{"formula": "MnCa4F10", "sg": "R-3m", "xc": "r2SCAN+U", "electron effective mass [electron masses]": 0.78}
{"formula": "ScYNa2S4", "sg": "P2/m", "xc": "r²SCAN", "electron effective mass [electron masses]": 0.78}
{"formula": "MnAgNa2F8", "sg": "Cmmm", "xc": "r2SCAN+U", "electron effective mass [electron masses]": 12.00}
{"formula": "Mg3P2", "sg": "Ia-3", "xc": "r²SCAN", "electron effective mass [electron masses]": 0.34}
{"formula": "FeK2GeTe4", "sg": "I-42m", "xc": "r2SCAN+rVV10", "electron effective mass [electron masses]": 0.39}
{"formula": "CuCPS", "sg": "R3m", "xc": "r²SCAN", "electron effective mass [electron masses]": 0.71}
{"formula": "CrP2O6", "sg": "C2/c", "xc": "r2SCAN+U", "electron effective mass [electron masses]": 4.90}
{"formula": "tetragonal Ru2Ge3", "xc": "r²SCAN", "electron effective mass [electron masses]": 2.20}
{"formula": "ordered MgSi0.5Ge0.5As2", "sg": "I-4", "xc": "AM05", "electron effective mass [electron masses]": 0.09}
{"formula": "yttrium oxide nitrate", "sg": "Aem2", "xc": "r2SCAN+rVV10", "electron effective mass [electron masses]": 4.10}
{"formula": "CsGeB3O7", "sg": "Pna2_1", "xc": "r²SCAN", "electron effective mass [electron masses]": 0.59}
{"formula": "C8H7NO6", "sg": "P2_1/m", "xc": "r2SCAN+rVV10", "electron effective mass [electron masses]": 2.20}
{"formula": "barium fluorotitanate", "sg": "Cmme", "xc": "LDA", "remark": "doubtful", "electron effective mass [electron masses]": 4.49}
{"formula": "MoTl2CsCl8", "sg": "P2/m", "xc": "r2SCAN+U+rVV10", "electron effective mass [electron masses]": 1.80}
{"formula": "Cs6OTe2", "sg": "P-3m1", "xc": "optPBE-vdW", "electron effective mass [electron masses]": 0.32}
{"formula": "talc-1A (Mg3Si4O12H2)", "xc": "r2SCAN+rVV10", "electron effective mass [electron masses]": 0.50}